Computed values

Within optB88-vdW, orthorhombic AuAg$_{3}$Ti$_{3}$ (space group Amm2) (remark: doubtful: it includes the strain energy of another functional's geometry) is found to have an energy per atom referenced to the Cmcm-ordered phase with 56% unlike pairs of -0.362 meV per atom.